First-principles data

Calculations on KAuTe₂ (space group P4/mbm) (gap: HSE06, wavelength: 589, thickness: 500) with r2SCAN+rVV10 with independent particles and HSE06's gap, at long wavelengths yield a zero-frequency IPA refractive index n(0) of 3.15 and a long-wavelength birefringence in the independent-particle approximation of 1.015.

Calculations on Ho4OsZn3 (space group Im-3m) (compare: mixture) with RPBE (remark: 4f levels left out) yield a RPBE band gap of 0.00 eV.

With AM05, we obtain for MgCNi3 (space group Pm-3m) a D(E) averaged from about 0.2 eV below to about 0.2 eV above EF of 0.865 states/eV per atom.

Calculations on Pd₂Cd₃ (space group P-3m1) with MS2 yield a D(E) averaged from about 0.2 eV below to about 0.2 eV above EF of 0.386 states/eV per atom.

Calculations on Cs₂Pd₃Hg₄Pb (space group R-3m) (spin-unpolarized) with r2SCAN meta-GGA yield a calculated density of 8.97 g cm⁻³, a cohesive energy of 2.11 eV/atom and a N(EF) of 0.55 per eV per atom.

Calculations on CsBeAlF₆ (space group P2₁/m) with r2SCAN meta-GGA yield a calculated direct band gap of 7.26 eV.

Calculations on NV⁻ in strained 3C-SiC (back-site Sn, ε = (0, +1, −1)%) with VASP (PBE) yield a zero-field splitting D of 1427 MHz, an isotropic ¹³C HFCC at C1 of 58.1 MHz and a dipolar coupling constant b for ¹³C on site C1 of 21.7 MHz.

Calculations on PdBi (space group P63/mmc) with DFT (PBEsol) yield a lowest principal resistivity ρ_min at room temperature (phonon scattering only) of 10.47 μΩ-cm, an electrical resistivity anisotropy ratio (max/min) of 1.29, a resistivity due to phonon scattering at 77 K, calculated with Ziman's formula of 2.46 μΩ-cm, a phonon-limited temperature coefficient of resistivity α (300 K) of 0.34 % per K, a Drude relaxation time at room temperature of 8.8 fs and an unscreened plasma energy ħω_p calculated with the PBEsol functional of 7.02 eV.

Calculations on SrRh2P2 (space group I4/mmm) with DFT (PBEsol) yield a bulk modulus B of 96 GPa.

With DFT (PBEsol), we obtain for Zr₃WN₄ (space group Pm-3m) an enthalpy of formation of -1.4 eV/atom.

With r2SCAN meta-GGA, we obtain for Hf₃Ta₂N₃ (space group I4/mmm) a magnetic moment of 0.0 μ_B/atom.

Calculations on a free-standing 2D crystal of HfZrS₄ (space group C2/m) (1L) with PET-OMAD-S+D3(BJ) (machine-learned potential) yield an energy of cleavage of 0.7 J m-2.

Calculations on Ca₂Lu₃P₄ (space group R-3m) with r2SCAN+rVV10 yield a calculated density of 5.44 g cm⁻³, an energy relative to the most stable decomposition products of 68 meV atom⁻¹, a cohesive energy of 5.12 eV/atom and a N(EF) of 0.21 per eV per atom.

Calculations on rock-salt BaS (at a pressure of 1.5 GPa) with DFT (PBEsol) yield a cell length a of 6.268 angstrom, a calculated density of 4.569 g cm⁻³, a ⟨dNN⟩ of 3.134 angstrom, a shortest bond length from Ba to its first coordination sphere of 3.134 angstrom, a longest Ba bond length in the first coordination shell of 3.134 angstrom and a ΔV/V of -2.954 %. In the lab, BaS (Fm-3m) at ambient pressure shows a density of 4.25 g/cm³. In the lab, BaS (rock salt, Fm-3m) at ambient pressure shows a = 6.39 Å.

With phonons alone in PBEsol, at 300 K, we obtain for LaCoIn₅ (space group P4/mmm) an electron mean free path at room temperature of 13.2 nm.

Calculations on HgZn₃O₄ (space group C2) with the Wannier-Mott model (on r2SCAN's masses and permittivity) yield an a_exc (Wannier-Mott) of 11.2 angstrom and a Wannier-Mott exciton binding energy of 0.126 eV.